GaZn2Zr2 [P4/mbm, #127] by r2SCAN => Zn NQCC (absolute value) 15.9 MHz, highest NQR transition frequency for Zn 4.39 MHz, principal EFG component Vzz at the Ga site 0.56 ×10²¹ V/m², Ga quadrupolar asymmetry parameter ηQ 0.00, Ga NQCC (absolute value) 2.30 MHz, highest NQR transition frequency for Ga 1.15 MHz